{"formula": "La3InO6", "sg": "Cmc21", "case": "(110) surface, ending in O over La, from the bulk band edges", "xc": "HSE06", "surface ionization energy [eV]": 5.8}
{"formula": "BiIn3Sb2Te9", "sg": "Cm, #8", "case": "2D sheet, 1-layer slab", "xc": "HSE06+D3(BJ)", "remark": "doubtful", "surface ionization energy [eV]": 5.4}
{"formula": "Y2SbO4(AsO4)", "sg": "P2/c, #13", "case": "(0 1 0) face", "xc": "r2SCAN", "surface ionization energy [eV]": 7.5}
{"formula": "NaIrSe2", "sg": "R-3m", "case": "(0001) surface", "xc": "r2SCAN+rVV10", "surface ionization energy [eV]": 2.2}
{"formula": "Zn2SiO4 (zinc silicate)", "sg": "I-42m, #121", "case": "(1 0 1) face, thickness t = 4.0 Å", "xc": "HSE06", "surface ionization energy [eV]": 8.0}
{"formula": "zinc-blende GeSi(2 1 0)", "sg": "F-43m, #216", "xc": "r2SCAN+rVV10", "surface ionization energy [eV]": 4.9}
{"formula": "Y2Si2O7 (yttrium disilicate)", "sg": "P2_1/m, #11", "case": "(0 1 0) face, top layer a half layer of Y, then 2 O, from the bulk band edges", "xc": "r2SCAN", "surface ionization energy [eV]": 4.8}
{"formula": "Na3Al(HPO4)(PO4)(OH)", "sg": "C2/m", "case": "(100) surface, ending in half a plane of Na over 2 O, from the bulk band edges", "xc": "r2SCAN", "surface ionization energy [eV]": 6.3}
{"formula": "AgHg2BSe4(0 0 1)", "sg": "I-42m, #121", "xc": "r2SCAN+rVV10", "surface ionization energy [eV]": 5.1}
{"formula": "PH4Br", "sg": "P4/nmm", "case": "(100) surface", "xc": "r2SCAN+rVV10", "surface ionization energy [eV]": 6.0}
{"formula": "MgHgS2(0 0 1)", "sg": "P-4m2, #115", "case": "top layer a half layer of Hg, then S, from the bulk band edges", "xc": "HSE06", "surface ionization energy [eV]": 6.5}
{"formula": "EuGeS3(0 0 1)", "sg": "P-1, #2", "case": "top layer 3 S, then Eu, from the bulk band edges", "xc": "HSE06", "surface ionization energy [eV]": 5.1}